First-principles data

Compound, Space group, Theory, Result
InAlPAs, P3m1, DFT-PBEsol, unit cell volume 96.44 Å³; number of formula units Z 1
marcasite-type OsP2, -, DFT-PBE, unit cell volume (Z = 2) 89.64 Å³; volume per atom 14.94 Å³
YInTiO5, Pbam, DFT-r2SCAN, unit cell volume (Z = 4) 395.8 Å³
TiZrPb2O6, "P4mm, no. 99", DFT-PBE, unit cell volume 142.7 Å³; number of atoms in the cell 10
HfZrTi2Pd4Cu4Ga4, I-42m, DFT-PBEsol, unit cell volume 468.1 Å³; number of formula units Z 2
C49 ZrSi2, -, PET-MAD-S 1.6 (machine-learned potential), unit cell volume 200.8 Å³; number of atoms in the cell 12; volume per atom 16.73 Å³
Mg3TeSe2, "Cmc21, no. 36", DFT-r2SCAN, unit cell volume (Z = 4) 686.4 Å³
thortveitite-type In2Ge2O7, C2/m, r2SCAN+rVV10, unit cell volume 282.9 Å³; number of formula units Z 2
SnGa3Zn4Sr2, "P-4m2, no. 115", DFT-r2SCAN, unit cell volume 211.4 Å³; number of atoms in the cell 10
AlBN2, "P-6m2, no. 187", MACE-MPA-0+D3(BJ) (machine-learned potential), unit cell volume (4 atoms) 45.13 Å³
InS, "Fm-3m, no. 225", DFT-r2SCAN, unit cell volume 178.9 Å³; number of atoms in the cell 8
SrHN, "I4mm, no. 107", DFT-r2SCAN, unit cell volume 85.89 Å³; number of formula units Z 2